DFT results

Compound	Symmetry	System	Method	Computed bandgap [eV]
lead carbodiimide (PbCN$_{2}$)	P6$_{3}$/mmc	-	HSE06	1.35
Sn$_{2}$Se$_{2}$S	Cmc2$_{1}$	-	HSE06	0.00
Ca5Ni17Ge8	Amm2	-	HSE06	0.00
Ag$_{5}$SiO$_{4}$	Pnnm	-	HSE06	1.53
NiGeP	Pmn2$_{1}$	-	r²SCAN	0.00
Pb$_{2}$CdCl$_{6}$	Pnnm	-	r2SCAN+rVV10	3.81
Nb$_{8}$Tl	Fmmm	-	optB86b-vdW	0.00
Sc2Fe17	R-3m	on the lattice of Y2Fe17	PBEsol	0.00
Li$_{2}$NpCl$_{6}$	P4$_{2}$/mnm	-	HSE06	3.47
Te2Se	C2	-	HSE06	1.12
MnNi$_{4}$Al$_{6}$	Immm	-	r²SCAN	0.00
C$_{2}$H$_{6}$NaO$_{3}$PSe	P2$_{1}$/c	-	r2SCAN+rVV10	4.27